DFT results

At the DFT (r2SCAN) level, Ba2Ag2Zn in C2/m, monoclinic shows a single-crystal elastic constant C44 of 11.5 GPa, a single-crystal elastic constant C55 of 10.2 GPa, a single-crystal elastic constant C66 of 11.4 GPa, a single-crystal elastic constant C15 of -1.9 GPa, a single-crystal elastic constant C25 of -3.4 GPa and a single-crystal elastic constant C35 of -4.5 GPa.